Formula	Space group	Theory	Result
InSi₁₆Zr₁₅	Cm	r2SCAN	unit cell volume 1136 Å³; number of formula units Z 2
Br₆Cs₂HgSr	Fm3̄m	r2SCAN+rVV10	unit cell volume (Z = 4) 1503 Å³